At the HSE06+SOC level, electrons in CdIn2SiAs4 (I-42m) shows a thermopower at 600 K for a doping level of 1e+18 cm⁻³ of -240 uV/K and a thermopower at 600 K for a doping level of 1e+19 cm⁻³ of -92 uV/K. According to HSE06+SOC, n-type conduction in MgSnO3 (I4/mcm) has a thermopower at 600 K for a doping level of 1e+18 cm⁻³ of -413 uV/K, a thermopower at 600 K for a doping level of 1e+19 cm⁻³ of -222 uV/K and a thermopower at 600 K for a doping level of 1e+20 cm⁻³ of -75 uV/K. According to r²SCAN+SOC, electrons in InF3 (Pm-3m) has a thermopower at 600 K for a doping level of 1e+18 cm⁻³ of -476 uV/K, a thermopower at 600 K for a doping level of 1e+19 cm⁻³ of -281 uV/K and a thermopower at 600 K for a doping level of 1e+20 cm⁻³ of -111 uV/K. According to r²SCAN+SOC, n-type conduction in In2TeSe2 (C2/m) (remark: The undoped crystal's own electrons and holes change the coefficient by 10 μV/K or more up to 10¹⁹ per cm³ at 900 K, and the second set's often at heavier doping and lower temperature too. Those values hang on the gap, and on giving electrons and holes the same relaxation time. r2SCAN usually makes a gap too narrow. HSE06 gives these bands a gap of 0.91 eV) has a thermopower at 600 K for a doping level of 1e+18 cm⁻³ of -549 uV/K, a thermopower at 600 K for a doping level of 1e+19 cm⁻³ of -364 uV/K, a thermopower at 600 K for a doping level of 1e+20 cm⁻³ of -198 uV/K and a thermopower at 600 K for a doping level of 1e+21 cm⁻³ of -75 uV/K.